DFT results

## Cs4HBrCl2 (P2/m)
r2SCAN+rVV10 results
computed bandgap: 3.52 eV

## Sr3Pt2Zn9 (Immm)
r2SCAN results
computed bandgap: 0.00 eV

## Sc2RuGe2 (C2/m)
HSE06 results
computed bandgap: 0.00 eV

## Rb4HBr2Cl (P2/m)
r2SCAN+rVV10 results
computed bandgap: 4.04 eV

## LiSrTlSn (R3m)
HSE06 results
computed bandgap: 0.00 eV

## beryllium diphosphide (BeP2) (P21/c)
r2SCAN results
computed bandgap: 1.25 eV

## Cd2Zn3S3Se2 (Imm2)
LDA results
computed bandgap: 0.99 eV

## Sn3GeSi10 (R3m)
PBEsol results
computed bandgap: 0.00 eV

## In(TeO3)F (P21/c)
GW (G0W0@r2SCAN) results
computed bandgap: 5.61 eV

## Sr2Ni3Ge5 (Ibam)
r2SCAN results
computed bandgap: 0.00 eV

## V8Mo (I4/mmm)
N12 results
computed bandgap: 0.00 eV

## pyrochlore lutetium titanate (Fd-3m)
r2SCAN results
computed bandgap: 3.08 eV

## Tl2Mn3Te6 (C2/m)
HSE06 results
computed bandgap: 0.00 eV

## alpha-tin(II) sulfide, under biaxial strain of -3.6% in the (010) plane, other dimensions fixed
B1WC results
computed bandgap: 1.27 eV
expt.: unstrained SnS (Pnma): band gap = 1.1 eV

## Mg3SnCl8 (R-3m)
HSE06 results
computed bandgap: 3.98 eV

## HfTa3C2As2(11-20) surface (P3m1), d_slab = 6.6 Å
rev-vdW-DF2 results
computed bandgap: 0.00 eV